Simulation summary

HfCuSi (P6<sub>3</sub>/mmc) by PET-OMat-S (machine-learned potential) -> VRH shear modulus G 74.23 GPa, isotropic Young's modulus in the Voigt–Reuss–Hill (VRH) scheme 188.9 GPa, elastic constant C<sub>11</sub> 281.3 GPa, elastic constant C<sub>12</sub> 79.07 GPa, elastic constant C<sub>13</sub> 115.5 GPa, elastic constant C<sub>33</sub> 134.4 GPa
PbZrS<sub>3</sub> (Pm-3m) by DFT (LDA) -> VRH shear modulus G 31.69 GPa, isotropic Young's modulus in the Voigt–Reuss–Hill (VRH) scheme 84.97 GPa, elastic constant C<sub>11</sub> 166.9 GPa, elastic constant C<sub>12</sub> 49.93 GPa, elastic constant C<sub>44</sub> 20.49 GPa
NaRb2N (C2) by MACE-MPA-0 (machine-learned potential) (remark: doubtful) -> VRH shear modulus G 6.67 GPa, isotropic Young's modulus in the Voigt–Reuss–Hill (VRH) scheme 17.60 GPa, Poisson's ratio (Voigt–Reuss–Hill average) 0.318, longitudinal sound velocity v<sub>l</sub> (polycrystalline) 2.983 km/s, v<sub>t</sub> (polycrystal) 1.540 km/s, Debye temperature from elastic constants 164.0 K
ordered In<sub>0.75</sub>Ga<sub>0.25</sub>N (Cm) by DFT-r2SCAN -> VRH shear modulus G 65.15 GPa, isotropic Young's modulus in the Voigt–Reuss–Hill (VRH) scheme 170.6 GPa, highest Γ-point phonon frequency of the simulation cell 616.7 1/cm, InN–GaN mixing energy (P63mc endmembers as reference) 47.18 meV per atom, Poisson's ratio (Voigt–Reuss–Hill average) 0.309, Vickers hardness predicted by an empirical model 9.837 GPa
Mn<sub>3</sub>CrAl<sub>2</sub>B<sub>4</sub> (Cm) by PET-OMat-S (machine-learned potential) -> VRH shear modulus G 142.0 GPa, isotropic Young's modulus in the Voigt–Reuss–Hill (VRH) scheme 349.0 GPa, highest Γ-point phonon frequency of the simulation cell 900.5 1/cm, Mn<sub>2</sub>AlB<sub>2</sub>–Cr<sub>2</sub>AlB<sub>2</sub> mixing energy (Cmmm endmembers as reference) -1.7 meV per atom, Poisson's ratio (Voigt–Reuss–Hill average) 0.229, longitudinal sound velocity v<sub>l</sub> (polycrystalline) 8.418 km/s
In<sub>2</sub>MoO<sub>6</sub> (I-42m) by DFT (LDA) -> VRH shear modulus G 45.99 GPa, isotropic Young's modulus in the Voigt–Reuss–Hill (VRH) scheme 125.8 GPa, elastic constant C<sub>11</sub> 192.4 GPa, elastic constant C<sub>12</sub> 152.6 GPa, elastic constant C<sub>13</sub> 123.4 GPa
KH<sub>4</sub>WNS<sub>4</sub> (I-4) by rev-vdW-DF2 -> VRH shear modulus G 4.40 GPa, isotropic Young's modulus in the Voigt–Reuss–Hill (VRH) scheme 11.90 GPa, elastic constant C<sub>11</sub> 22.71 GPa, elastic constant C<sub>12</sub> 5.75 GPa, elastic constant C<sub>13</sub> 9.49 GPa
YMg<sub>3</sub>Pt<sub>4</sub>Sb<sub>4</sub> (P-43m) by DFT-r2SCAN -> VRH shear modulus G 40.63 GPa, isotropic Young's modulus in the Voigt–Reuss–Hill (VRH) scheme 107.9 GPa, highest Γ-point phonon frequency of the simulation cell 240.3 1/cm, Poisson's ratio (Voigt–Reuss–Hill average) 0.328, longitudinal sound velocity v<sub>l</sub> (polycrystalline) 4.168 km/s, v<sub>t</sub> (polycrystal) 2.107 km/s
HfSnO<sub>4</sub> (P2<sub>1</sub>/c) by PET-OMAD-S (machine-learned potential) -> VRH shear modulus G 80.77 GPa, isotropic Young's modulus in the Voigt–Reuss–Hill (VRH) scheme 213.4 GPa, Poisson's ratio (Voigt–Reuss–Hill average) 0.321, longitudinal sound velocity v<sub>l</sub> (polycrystalline) 6.142 km/s, v<sub>t</sub> (polycrystal) 3.152 km/s, Debye temperature from elastic constants 455.4 K
Ti<sub>4</sub>CoGa<sub>3</sub> (Pmm2) by PET-OMat-S (machine-learned potential) -> VRH shear modulus G 58.84 GPa, isotropic Young's modulus in the Voigt–Reuss–Hill (VRH) scheme 152.2 GPa, Poisson's ratio (Voigt–Reuss–Hill average) 0.293, longitudinal sound velocity v<sub>l</sub> (polycrystalline) 5.725 km/s, v<sub>t</sub> (polycrystal) 3.098 km/s, Debye temperature from elastic constants 412.3 K
La<sub>2</sub>PdNiSn<sub>2</sub> (P-6m2) by PET-OMat-S (machine-learned potential) (remark: doubtful: it relaxed to a cell whose proportions differ from the given one's by over 8%) -> VRH shear modulus G 13.97 GPa, isotropic Young's modulus in the Voigt–Reuss–Hill (VRH) scheme 38.97 GPa, elastic constant C<sub>11</sub> 109.1 GPa, elastic constant C<sub>12</sub> 91.14 GPa, elastic constant C<sub>13</sub> 56.32 GPa, elastic constant C<sub>33</sub> 49.86 GPa
TiNi<sub>2</sub>Zn (P4/mmm) by PET-OMat-S (machine-learned potential) -> VRH shear modulus G 41.91 GPa, isotropic Young's modulus in the Voigt–Reuss–Hill (VRH) scheme 115.0 GPa, elastic constant C<sub>11</sub> 171.8 GPa, elastic constant C<sub>12</sub> 147.4 GPa, elastic constant C<sub>13</sub> 135.7 GPa, elastic constant C<sub>33</sub> 167.7 GPa
DyLi<sub>2</sub>Pb (Fm-3m) by MACE-MPA-0 (machine-learned potential) -> VRH shear modulus G 27.00 GPa, isotropic Young's modulus in the Voigt–Reuss–Hill (VRH) scheme 60.32 GPa, elastic constant C<sub>11</sub> 51.16 GPa, elastic constant C<sub>12</sub> 13.79 GPa, elastic constant C<sub>44</sub> 34.56 GPa, Poisson's ratio (Voigt–Reuss–Hill average) 0.117
ordered Hg<sub>0.5</sub>Zn<sub>0.5</sub>S (P6<sub>3</sub>mc), with the lattice vectors of HgZnSe<sub>2</sub> by DFT-PBEsol -> VRH shear modulus G 21.57 GPa, isotropic Young's modulus in the Voigt–Reuss–Hill (VRH) scheme 52.94 GPa, elastic constant C<sub>11</sub> 58.91 GPa, elastic constant C<sub>12</sub> 20.89 GPa, elastic constant C<sub>13</sub> 13.41 GPa, elastic constant C<sub>33</sub> 78.30 GPa
ordered W<sub>0.75</sub>Mo<sub>0.25</sub>C (Imm2) by PET-OMat-S (machine-learned potential) -> VRH shear modulus G 255.2 GPa, isotropic Young's modulus in the Voigt–Reuss–Hill (VRH) scheme 621.8 GPa, Poisson's ratio (Voigt–Reuss–Hill average) 0.218, longitudinal sound velocity v<sub>l</sub> (polycrystalline) 7.190 km/s, v<sub>t</sub> (polycrystal) 4.315 km/s, Debye temperature from elastic constants 648.3 K
Ti<sub>2</sub>Nb<sub>3</sub>MoSi<sub>2</sub> (C2) by PET-MAD-S 1.6 (machine-learned potential) -> VRH shear modulus G 76.76 GPa, isotropic Young's modulus in the Voigt–Reuss–Hill (VRH) scheme 197.0 GPa, highest Γ-point phonon frequency of the simulation cell 302.9 1/cm, Nb<sub>5</sub>MoSi<sub>2</sub>–Ti<sub>5</sub>MoSi<sub>2</sub> mixing energy (P-4m2 endmembers as reference) -18.55 meV per atom, Poisson's ratio (Voigt–Reuss–Hill average) 0.283, longitudinal sound velocity v<sub>l</sub> (polycrystalline) 6.039 km/s